formula & symmetry & theory & Fermi-level density of states g(E_F) in the presence of SOC [per eV per atom] \\
\hline
Zn2In2Bi & No. 127 & r²SCAN & 0.34 \\